DFT results

DD-RSH-CAM predicts that a silicon self-interstitial (Si_i) in BaSiN2 [Cmce, no. 64] (remark: further charges may be stable) has a transition level above valence band (+1/0) of 2.94 eV and a transition level below conduction band (+1/0) of 1.86 eV.